{"formula": "BaₓRu₁₋ₓO (x = 0.969)", "sg": "Fm-3m, No. 225", "case": "configurationally random alloy", "xc": "r2SCAN meta-GGA", "mixing enthalpy [meV/atom]": 10.4, "interaction parameter Ω [eV per shared site]": 0.690, "net spin magnetization [μB/atom]": 0.03, "ρ_calc [g/cm³]": 6.01, "excess volume relative to Vegard's law [%]": 0.8}
{"formula": "GeₓTi₁₋ₓO₂ (x = 0.619)", "sg": "P4₂/mnm, No. 136", "case": "configurationally random alloy", "xc": "r2SCAN meta-GGA", "mixing enthalpy [meV/atom]": 21.9, "interaction parameter Ω [eV per shared site]": 0.279, "ρ_calc [g/cm³]": 5.41, "excess volume relative to Vegard's law [%]": 0.3}